{"formula": "KAuI₄O₁₂", "sg": "C2", "xc": "r2SCAN meta-GGA", "volume of the unit cell [Å³]": 585.4, "number of formula units Z": 2}
{"formula": "2H-copper indium oxide", "sg": "P6₃/mmc", "xc": "PW91", "unit-cell volume [Å³]": 115.4, "number of formula units Z": 2, "volume per atom [Å³]": 14.43}
{"formula": "AuCu3-type Tl₃La", "xc": "r2SCAN meta-GGA", "unit cell volume (Z = 1) [Å³]": 114.7}
{"formula": "HfMo3Ti2N6", "sg": "P3m1", "xc": "r2SCAN meta-GGA", "unit cell volume (12 atoms) [Å³]": 122.5}
{"formula": "Co₃MnP₂", "sg": "Pmn2₁", "xc": "r2SCAN meta-GGA", "cell volume V (Z = 2) [Å³]": 132.7}
{"formula": "V₇S₁₃", "sg": "P-3", "xc": "r2SCAN meta-GGA", "cell volume V (Z = 2) [Å³]": 723.2}
{"formula": "KLuW2O8", "sg": "C2/c", "xc": "DFT (PBE)", "conventional cell volume [Å³]": 641.8, "number of atoms in the cell": 48}
{"formula": "Ir₂Mo₅Ta", "sg": "P-4m2", "xc": "DFT (PBEsol)", "cell volume V [Å³]": 122.8, "number of formula units Z": 1}
{"formula": "LuZnIn", "sg": "P63mc", "xc": "r2SCAN meta-GGA", "unit cell volume [Å³]": 128.5, "number of formula units Z": 2}
{"formula": "ordered Cd₀.₅Zn₀.₅S₀.₅Se₀.₅", "sg": "P6₃mc", "xc": "HSE06 hybrid DFT", "unit cell volume (8 atoms) [Å³]": 194.3}
{"formula": "C₂HgN₂Te₂", "sg": "P2₁/c", "xc": "BEEF-vdW", "volume of the conventional unit cell [Å³]": 421.9, "number of formula units Z": 2}
{"formula": "InSm₄S₂", "sg": "Cmcm", "xc": "r²SCAN+rVV10", "conventional cell volume (Z = 4) [Å³]": 746.5, "volume per atom [Å³]": 26.66}
{"formula": "Al₂Ag₂GeS₆", "sg": "C2/m", "xc": "r2SCAN meta-GGA", "unit cell volume (22 atoms) [Å³]": 446.2}
{"formula": "Mg4TiSnO8", "sg": "F-43m", "xc": "DFT (PBEsol)", "unit cell volume [Å³]": 610.6, "number of atoms in the cell": 56}
{"formula": "Y₄Te₃", "sg": "Cmmm", "xc": "r2SCAN meta-GGA", "unit cell volume (Z = 2) [Å³]": 435.5}
{"formula": "In₃Sb₃SeTe₄S₄", "sg": "Cm", "xc": "MACE-MPA-0+D3(BJ) (machine-learned potential)", "conventional cell volume [Å³]": 811.7, "number of formula units Z": 2}